DFT results

* Ti3Rh4In (Pmma): r2SCAN interband ε_2 at 3 eV 26, interband ε_2 at 5 eV 10
* V3NiZn2O8 (C2, monoclinic): r²SCAN+U Zn 3d electron count per atom (filled states) 9.9, DOS-weighted average of E − E_VBM over occupied Zn 3d states -5.90 eV, Ni 3d electron count per atom (filled states) 8.2, DOS-weighted average of E − E_VBM over occupied Ni 3d states -3.66 eV, V 3d electron count per atom (filled states) 3.0, DOS-weighted average of E − E_VBM over occupied V 3d states -2.93 eV
* Al2Cu2Sr (I4/mmm, tetragonal): r2SCAN 11 component of the elastic stiffness tensor in Voigt notation 118 GPa, 12 component of the elastic stiffness tensor in Voigt notation 32.1 GPa, 13 component of the elastic stiffness tensor in Voigt notation 49.6 GPa, 33 component of the elastic stiffness tensor in Voigt notation 92.2 GPa, 44 component of the elastic stiffness tensor in Voigt notation 48.3 GPa, 66 component of the elastic stiffness tensor in Voigt notation 28.5 GPa
* InNaSe2 (R-3m, rhombohedral), holes: HSE06 with spin–orbit coupling thermoelectric power at 300 K and a carrier density of 1e+18 cm⁻³ 660 μV/K, thermoelectric power at 300 K and a carrier density of 1e+19 cm⁻³ 463 μV/K, thermoelectric power at 300 K and a carrier density of 1e+20 cm⁻³ 273 μV/K, thermoelectric power at 300 K and a carrier density of 1e+21 cm⁻³ 97 μV/K
* barium titanium oxide (BaTiO3) (C2221, orthorhombic): r2SCAN calculated electronic band gap 2.51 eV [observed: BaTiO3 (tetragonal perovskite): band gap = 3.2 eV (approximate value)]
* BaSb2Se4 (P21/c, monoclinic), Sn-on-Sb substitution, site 4e at 0.4 0.03 0.59, in the growth that favours it most: r²SCAN+rVV10 with HSE06 band edges (remark: further charges may be stable) charge-state +1 formation energy (E_F at the VB maximum) -0.20 eV, charge-state -1 formation energy (E_F at the VB maximum) 0.82 eV
* Y2CaSb2 (P4/mbm, tetragonal): r²SCAN+rVV10 shortest Y–Sb distance 3.11 angstrom, shortest Ca–Sb distance 3.15 angstrom
* AlMoZr (Amm2, orthorhombic): r2SCAN mean atomic volume 17.9 Å3/atom
* AgHgPS4 (I-4): PBEsol m_h* (harmonic average over directions) 0.696 mₑ
* CsGeAt3 (R3m, rhombohedral): r²SCAN+rVV10 shortest Ge–At distance 2.84 angstrom, shortest Cs–At distance 4.26 angstrom
* BaAuGa2Si (I4mm): PBEsol (remark: without LO-TO splitting) maximum zone-center phonon frequency (no LO-TO splitting) 275 cm⁻¹
* CoNi5Cu4 (P4/mmm): r2SCAN (remark: doubtful) spin polarization ratio near the Fermi energy -49.25 %
* Bi4Mg5Sr (P-3m1, trigonal): r²SCAN+rVV10 energy above the ground-state hull 4 meV/atom, energy of cohesion 2.65 eV/atom, ρ 5.86 g/cc, ΔH_f (incl. SOC) -0.501 eV/atom
* C7H10ClN (Pca21, orthorhombic): r²SCAN+rVV10 absolute value of the nuclear quadrupole coupling constant of chlorine 8.22 MHz, Cl NQR frequency ν_NQR (highest line) 4.14 MHz
* CsGaCrF6 (Imma): r²SCAN+U shifted to the HSE06 gap absorption threshold for vertical transitions at α = 1 μm⁻¹ 3.22 eV, calculated offset of the absorption onset above the band gap 0.47 eV, absorption threshold for vertical transitions at α = 10 μm⁻¹ 8.96 eV, direct-transition absorption coefficient α(589 nm) 0.00 per μm, photovoltaic efficiency limit of a 0.5 μm film from direct optical transitions 2.3 %
* InTcNbSc (I-4m2, tetragonal): r2SCAN net magnetization 0.15 Bohr magnetons per atom